Computed values

hexagonal NaW₃O₉ (space group P6/mmm) by PET-OMAD-S (machine-learned potential) => volume of the unit cell 180.8 Å³, number of formula units Z 1
α-quartz GeO₂ by PET-OMat-S (machine-learned potential) => unit cell volume 129.5 Å³, number of atoms in the cell 9
B11 TiAu by MS2 => cell volume 66.08 Å³, number of formula units Z 2
FeMoO3 (space group C2/m) by HSE06 => volume of the unit cell 232.0 Å³, number of formula units Z 4